{"compound": "InBr3", "space_group": "C2/m", "method": "r2SCANh", "cell volume [Å³]": 529.0, "number of atoms in the cell": 16, "volume per atom [Å³]": 33.06}